Simulation summary

Formula	Symmetry	Case	Theory	Remark	Defect formation energy [eV]
VTiCSi	#25	v(V)⁰ center (12-fold site), 32-atom cell, from the pure elements	MACE-MPA-0 (machine-learned potential)	-	1.77
Hf15CaO31	#1	V(O)⁰ center, O-rich	r2SCAN meta-GGA	-	5.92
NiPt2Fe9	#123	Fe(Ni)⁰ center, 48-atom cell, from the pure elements	SOGGA	doubtful: it includes the strain energy of another functional's geometry	0.29
Al6As5Sb	Pmm2	neutral Al-on-Sb antisite, 72-atom cell, from the pure elements	r2SCAN+D3(BJ)	doubtful	2.80
AlCu4Hf	#216	Hf(Cu)⁰ center, 48-atom cell, from the pure elements	DFT-LDA	doubtful: it includes the strain energy of another functional's geometry	1.16
Ti8CO4	#115	V(O)⁰ center, O-rich	r2SCAN meta-GGA	-	5.13
In2Ag7Au3	#156	V(Ag)⁰ center (site 5 of 7), 48-atom cell, from the pure elements	HSE06 hybrid DFT	doubtful: it includes the strain energy of another functional's geometry	0.74
Al2ScN3	#8	F(i)⁰ center, 36-atom cell, from the pure elements	DFT (PBEsol)	-	-0.65
SrAl2As2	R-3m	neutral Sr vacancy, 35-atom cell, from the pure elements	r2SCAN meta-GGA	-	3.24
Pd5MnAs	#123	V(Pd)⁰ center (11-fold site), 28-atom cell, from the pure elements	DFT (PBEsol)	-	1.53
TaSr3NaO6	#167	Ta(Na)⁰ center, 44-atom cell, from the pure elements	DFT (PBEsol)	-	3.31
beta-MoGe2	I4/mmm	neutral Mo vacancy, Mo-rich	r2SCAN meta-GGA	-	2.25
Li2KAs	#59	V(K)⁰ center, K-rich	r2SCAN meta-GGA	-	1.72
Cr4ZnCuS8	#22	S(i)⁰ center, 28-atom cell, from the pure elements	r2SCAN meta-GGA	-	2.13
TaW7	Im-3m	neutral Ta vacancy, Ta-rich	r2SCAN meta-GGA	ends as W on Ta's site beside a vacancy of W	4.83
IrRb2CsO4	#119	O(i)⁰ center, 32-atom cell, from the pure elements	HSE06 hybrid DFT	doubtful: it includes the strain energy of another functional's geometry	0.06